Calculated properties

| compound | symmetry | functional | result |
|---|---|---|---|
| dysprosium copper sulfide (DyCu₃S₃) | R3̄ | DFT (r2SCAN) | mean Bader charge (Dy) 1.86 e; mean Bader charge (Cu) 0.48 e; mean Bader charge (S) -1.10 e |
| tungsten oxide (W₃O₈) | Pbam | r2SCAN+U | mean Bader charge (W) 3.03 e; mean Bader charge (O) -1.13 e |
| Pu₃MgAu₄ intermetallic | Pmmm | DFT (r2SCAN) | mean Bader charge (Pu) 1.16 e; mean Bader charge (Mg) 1.59 e; mean Bader charge (Au) -1.26 e |
| cesium copper zinc telluride (CsCuZnTe₂) | Cmme | r2SCAN+rVV10 | mean Bader charge (Cs) 0.79 e; mean Bader charge (Cu) 0.14 e; mean Bader charge (Zn) 0.60 e; mean Bader charge (Te) -0.76 e |
| silver fluoride (Ag₂F₅) | C2/m | DFT (r2SCAN) | mean Bader charge (Ag) 1.44 e; mean Bader charge (F) -0.58 e |
| Mg2AuGa3 | Pmm2 | DFT (r2SCAN) | mean Bader charge (Mg) 1.61 e; mean Bader charge (Au) -1.60 e; mean Bader charge (Ga) -0.54 e |
| LaMg9Pt2 | I41/amd | DFT (r2SCAN) | mean Bader charge (La) 1.20 e; mean Bader charge (Pt) -4.93 e |
| AgIn2 | Fm-3m | DFT (r2SCAN) | mean Bader charge (Ag) -0.58 e; mean Bader charge (In) 0.29 e |